Q: What does r2SCAN+rVV10 give for Rb₂TlCl₃ (No. 71)?
A: The closest Tl–Cl contact distance is 3.21 Å and the closest Rb–Cl contact distance is 3.24 Å.